Crystal & Symmetry & Theory & Result \\
\hline
Ru2 Si3 Tc2 Ti1 & I$\bar{4}$2d, No. 122 & a learned potential, harmonic, on a structure that the potential relaxed and DFT didn't & ratio of the lowest phonon gap's upper edge to its lower (1 if there is no gap) by a learned potential 1; zero-point energy by a learned potential 44.1 meV per atom; vibrational entropy at 298 K by a learned potential 197.6 J/(mol K) \\
HfTi2Mo & P4/mmm & DFT (r2SCAN) & energy above hull 71 meV/atom; cohesive energy 5.34 eV/atom; states at Fermi level 1.53 per eV per atom; unenhanced Sommerfeld coefficient 14.40 mJ/(mol K²); density 8.64 g/cm³; formation energy with spin-orbit coupling -0.006 eV/atom \\